| crystal | space group | method | result |
|---|---|---|---|
| monoclinic Sc2Zr2O7 | C2/m | HSE06 | conventional cell volume (Z = 2) 323.5 Å³ |
| orthorhombic In2Al2SbAs3 | Cmmm | r²SCAN | unit cell volume (16 atoms) 352.8 Å³ |
| orthorhombic GeO2 | Ama2 | PBEsol | volume of the conventional unit cell 392.7 Å³; number of atoms in the cell 24 |
| triclinic Cd3Zn8BeTe12 | P1 | HSEsol | unit cell volume 690.5 Å³; number of atoms in the cell 24 |
| orthorhombic InGa2P2Sb | Imm2 | PBEsol | unit-cell volume (Z = 2) 291.2 Å³ |
| monoclinic Sn4Se3S3 | P2/m | HSE06+D3(BJ) | cell volume V 232.2 Å³; number of formula units Z 1 |
| tetragonal Mn2AlZn | P4/mmm | PBEsol | unit cell volume 50.87 Å³; number of atoms in the cell 4 |
| orthorhombic CdAsP | Pna21 | HSE06+D3 | cell volume V 293.3 Å³; number of formula units Z 4 |